formula & space group & case & theory & remark & result \\
\hline
Pd3Zn & Pm-3m & -1.5% biaxial strain in the (001) plane & PET-OMAD-S (machine-learned potential) & without LO-TO splitting & highest-frequency Γ mode without LO–TO splitting 233 cm⁻¹ \\
LaRh$_2$ (100) (Fd-3m)/ZnO (11-20) (P6$_3$mc) interface & - & - & r2SCAN+rVV10 & - & minimum distance across the interface d$_{min}$ 2.31 Å; interface dipole Δ -1.97 eV \\